DFT results

We ran r2SCAN+U on a neutral As vacancy defect in Ni5O4(AsO4)2 (C2) (As-rich) and found that its variation of the total magnetic moment is -1 μ_B.
We ran r2SCAN+U on a neutral O vacancy defect in Ba2MnO3 (C2/c) (site 4e at 0 0.39 0.25, O-rich) and found that its variation of the total magnetic moment is 0.0 μ_B.